Simulation summary

Compound	Space group	System	Theory	Binding energy EB (E_VBM = 0) [eV]	XPS chemical shift [eV]	Initial-state contribution to the binding energy shift [eV]	Final-state contribution to the core-level shift [eV]
CaFe2O4-type BaLa2O4	-	inner-shell 3d electrons of Ba atoms, reference: barium, in space group 229	DFT (r2SCAN)	778.32	-2.18	-3.87	1.69
bismuth oxytelluride	I4/mmm	inner-shell 4f electrons of Bi atoms, reference: bismuth, in space group 166	DFT (r2SCAN)	158.46	1.46	0.89	0.57